Calculated properties

| Crystal | Symmetry | Method | Static dielectric constant |
|---|---|---|---|
| Na3AgO2 | Ibam | GGA-PBEsol | 7.6 |
| calcium orthoplumbate | Pbam, No. 55 | r2SCAN meta-GGA | 13.6 |
| GaZrF₅ | P2₁/c, No. 14 | r2SCAN meta-GGA | 17.1 |
| MgCdZnO₃ | P3̄m1, No. 164 | r2SCAN+D4 | 16.9 |
| CoAlO₃ | R3̄, No. 148 | r2SCAN+U | 9.8 |
| Li₂MgGeSe₂S₂ | C2, No. 5 | GGA-PBEsol | 7.6 |
| Lu₂MgAl₄HfO₁₂ | Pm, No. 6 | HSE06 hybrid DFT | 16.2 |
| Al₃PAs₂ | P6₃mc, No. 186 | GGA-PBEsol | 11.3 |